When orthorhombic CdZnNCl (space group Pnma) is calculated with r2SCAN meta-GGA, the net moment per formula unit is 0.00 μB. When 1T-platinum ditelluride is calculated with rev-vdW-DF2, the net moment per formula unit is 0.00 μB. When tetragonal Zn<sub>4</sub>MnSe<sub>4</sub>Te (space group I-4) is calculated with TM (remark: another spin order may be lower), the net moment per formula unit is 5.0 μB. When cubic MnCo<sub>2</sub>In (space group Fm-3m) is calculated with PBEsol+SOC (remark: other calculations of this phase find no net moment), the net moment per formula unit is 4.53 μB. We ran r2SCAN meta-GGA on orthorhombic zinc gallate (ZnGa<sub>2</sub>O<sub>4</sub>) (space group Imma) and found that its net moment per formula unit is 0.00 μB. We ran r2SCAN meta-GGA on monoclinic Mn<sub>2</sub>STe (space group Cm) and found that its net moment per formula unit is 0.00 μB. When NiMn2F6 (space group P2) is calculated with r2SCAN+U, the net moment per formula unit is 5.00 μB. When monoclinic Ti<sub>4</sub>Ag<sub>9</sub>C<sub>3</sub> (space group P2/m) is calculated with DFT (PBEsol), the net moment per formula unit is 0.00 μB.